DFT results

TiHf2VO8 [No. 3] by MACE-MPA-0 (machine-learned potential) → volume of the unit cell (12 atoms) 155.1 Å³, volume per atom 12.93 Å³
Pd3Ni3AgAu2In6 [No. 146] by PET-OMat-S (machine-learned potential) → volume of the unit cell (hexagonal axes, 45 atoms) 839.0 Å³
V2CS [No. 194] by HSE06 → volume of the unit cell (Z = 2) 89.16 Å³, volume per atom 11.15 Å³
Ti3Fe2Pd [No. 123] by r2SCAN → volume of the unit cell (Z = 1) 81.98 Å³
BaSrPb2O6 [Fm-3m] by MACE-MPA-0 (machine-learned potential) → volume of the unit cell 644.7 Å³, number of atoms in the cell 40
SrPbHfRuO6 [No. 47] by PBE → volume of the unit cell 133.7 Å³, number of atoms in the cell 10
Rb3K3Hg3TeSe2 [No. 44] by r2SCAN → volume of the unit cell (Z = 2) 834.8 Å³, volume per atom 34.78 Å³
CaSmCoO4 [I4mm] by r2SCAN → volume of the unit cell 161.8 Å³, number of formula units Z 2, volume per atom 11.56 Å³
TePCl [P3m1] by PBEsol+D3 → volume of the unit cell 70.77 Å³, number of formula units Z 1
MgHg3Te4 [No. 215] by r2SCAN → volume of the unit cell (8 atoms) 280.4 Å³
Ba3HfTi2O9 [P4/mmm] by PBEsol → volume of the unit cell 198.7 Å³, number of formula units Z 1
In3PAsSb [No. 8] by MS2 → volume of the unit cell (Z = 2) 352.4 Å³
K2Ge2Br4ICl [No. 6] by PBEsol → volume of the unit cell 332.2 Å³, number of formula units Z 1, volume per atom 33.22 Å³
L12 Fe3Ga [Pm-3m] by optB86b-vdW → volume of the unit cell 47.48 Å³, number of formula units Z 1
Rb4(O2)Br3 [No. 15] by r²SCAN+rVV10 → volume of the unit cell 1201 Å³, number of formula units Z 4, volume per atom 33.37 Å³
NaBaZrBiO6 [No. 216] by optB88-vdW → volume of the unit cell (40 atoms) 603.4 Å³
La6Y5ScO18 [No. 14] by r2SCAN → volume of the unit cell 897.6 Å³, number of formula units Z 2, volume per atom 14.96 Å³
SbO(PO4) [No. 15] by LDA → volume of the unit cell (Z = 4) 340.8 Å³, volume per atom 12.17 Å³
TaNbV2O10 [Amm2] by r2SCAN → volume of the unit cell 431.5 Å³, number of atoms in the cell 28
SnGeSc2Te5 [No. 8] by PET-MAD-S 1.6 (machine-learned potential) → volume of the unit cell (Z = 2) 553.0 Å³, volume per atom 30.72 Å³
Na2LiBaH5 [No. 140] by r2SCAN → volume of the unit cell 499.3 Å³, number of atoms in the cell 36, volume per atom 13.87 Å³
YZnAsO [No. 129] by r²SCAN+rVV10 → volume of the unit cell (8 atoms) 135.9 Å³
defect chalcopyrite HgIn2Te4 [No. 82] by PBE → volume of the unit cell (Z = 2) 519.0 Å³, volume per atom 37.07 Å³
BaGe2O3 [No. 74] by r2SCAN → volume of the unit cell (Z = 4) 447.9 Å³
Hf3NbSi4As4 [No. 51] by r2SCAN → volume of the unit cell (Z = 2) 414.7 Å³
Th3B2N3 [No. 65] by r²SCAN+rVV10 → volume of the unit cell (16 atoms) 230.1 Å³
HfZr2Si2 [P4/mbm] by r2SCAN → volume of the unit cell (10 atoms) 184.8 Å³
Zn5S4Se [No. 119] by PBEsol → volume of the unit cell 396.8 Å³, number of formula units Z 2
InAl4P5 [No. 82] by PET-OMat-S (machine-learned potential) → volume of the unit cell (20 atoms) 436.7 Å³
ThCr2Si2-type LaCo2Si2 by PBE → volume of the unit cell 161.2 Å³, number of formula units Z 2
Ge3Si5 [No. 160] by GFN1-xTB (tight binding) → volume of the unit cell (hexagonal axes) 548.1 Å³, number of formula units Z 3
RbPbMn2I8 [No. 147] by r²SCAN+U+rVV10 → volume of the unit cell 500.3 Å³, number of atoms in the cell 12